First-principles data

According to r²SCAN, La2PdPt3In2 (P3m1) has a formation energy of -0.99 eV per atom.

At the HSE level, ordered Sn₀.₅GeSi₁.₅N₄ (Pm) shows a calculated widest gap near the Fermi level of 4.023 eV and a calculated gap between filled and empty levels of 4.023 eV.

At the r²SCAN level, Mg₃AgAl₃Ge₂ (P6̄2m) shows a states at the Fermi level per eV per atom of its element (Ag 4d) of 0.090, a states at the Fermi level per eV per atom of its element (Al 3p) of 0.27, a states at the Fermi level per eV per atom of its element (Ge 4s) of 0.061 and a states at the Fermi level per eV per atom of its element (Ge 4p) of 0.23.

At the B1WC level, ordered OsAl₁.₅Ga₀.₅ (C2) shows a calculated band gap of 1.21 eV.